Calculated properties

NbVSnC (space group P-3m1, No. 164)
functional: r²SCAN
electric field gradient (EFG) V_zz at niobium nuclei: 2.39 ×10²¹ V/m²
asymmetry parameter η of the Nb EFG tensor: 0.00
magnitude of the Nb quadrupole coupling constant: 18.5 MHz
highest ν_NQR(Nb): 3.09 MHz
electric field gradient (EFG) V_zz at vanadium nuclei: 1.83 ×10²¹ V/m²
asymmetry parameter η of the V EFG tensor: 0.00

Ag2AuBi (space group P4/mmm, No. 123)
functional: r²SCAN
electric field gradient (EFG) V_zz at silver nuclei: -2.00 ×10²¹ V/m²
asymmetry parameter η of the Ag EFG tensor: 0.78
electric field gradient (EFG) V_zz at bismuth nuclei: -16.5 ×10²¹ V/m²
asymmetry parameter η of the Bi EFG tensor: 0.00
magnitude of the Bi quadrupole coupling constant: 169 MHz
highest ν_NQR(Bi): 28.1 MHz

MgHfAu6 (space group C2/m, No. 12)
functional: r²SCAN
electric field gradient (EFG) V_zz at magnesium nuclei: 0.45 ×10²¹ V/m²
asymmetry parameter η of the Mg EFG tensor: 0.01
magnitude of the Mg quadrupole coupling constant: 2.16 MHz
highest ν_NQR(Mg): 0.648 MHz
electric field gradient (EFG) V_zz at hafnium nuclei: 5.13 ×10²¹ V/m²
asymmetry parameter η of the Hf EFG tensor: 0.78

LiMn3S4F2 (space group P-3m1, No. 164)
functional: r2SCAN+rVV10
electric field gradient (EFG) V_zz at lithium nuclei: -0.02 ×10²¹ V/m²
electric field gradient (EFG) V_zz at fluorine nuclei: -5.24 ×10²¹ V/m²
asymmetry parameter η of the F EFG tensor: 0.00